compound	symmetry	case	method	result
Ti₂Sn₃O₁₀	Cmm2	Ir_Sn	r2SCAN, against HSE06's band edges	defect donor level below the conduction band edge 1.83 eV; acceptor level above the VBM 2.30 eV; ionisation energy of the defect's deepest level with respect to the closer band edge 1.76 eV
alpha-YDS	P1̄	Fe_Y	r2SCAN, against HSE06's band edges	defect donor level below the conduction band edge 6.02 eV; acceptor level above the VBM 2.86 eV; ionisation energy of the defect's deepest level with respect to the closer band edge 2.86 eV
NiAs-type magnesium telluride	-	In_Mg	r2SCAN+rVV10, against HSE06's band edges	defect donor level below the conduction band edge 0.74 eV; ionisation energy of the defect's deepest level with respect to the closer band edge 0.74 eV; defect luminescence band maximum 0.51 eV; classical carrier capture barrier ΔEb 0.26 eV
AgIn₂AsS₂	I4̄m2	Brᵢ	r2SCAN+rVV10, against HSE06's band edges	defect donor level below the conduction band edge 0.15 eV; acceptor level above the VBM 0.65 eV; ionisation energy of the defect's deepest level with respect to the closer band edge 0.15 eV
ordered CdSe₀.₇₅S₀.₂₅	Pmn2₁	Nᵢ	r2SCAN, against HSE06's band edges	defect donor level below the conduction band edge 0.56 eV; ionisation energy of the defect's deepest level with respect to the closer band edge 0.56 eV
BaSr3Ti4O12	I4mm	Pb on Ti's site	r2SCAN, against HSE06's band edges	defect donor level below the conduction band edge 3.13 eV; acceptor level above the VBM 3.08 eV; ionisation energy of the defect's deepest level with respect to the closer band edge 0.26 eV
β-AgVO3	Cm	Rh on V's site	r2SCAN, against HSE06's band edges	defect donor level below the conduction band edge 1.77 eV; acceptor level above the VBM 1.64 eV; ionisation energy of the defect's deepest level with respect to the closer band edge 1.21 eV
RhSe₂Cl₇	P2₁/c	Mg_Rh	r2SCAN+rVV10, against HSE06's band edges	defect donor level below the conduction band edge 2.17 eV; acceptor level above the VBM 1.42 eV; ionisation energy of the defect's deepest level with respect to the closer band edge 1.42 eV
MgHg2S3	Imm2	interstitial Ni	r2SCAN+rVV10, against HSE06's band edges	defect donor level below the conduction band edge 0.23 eV; ionisation energy of the defect's deepest level with respect to the closer band edge 0.74 eV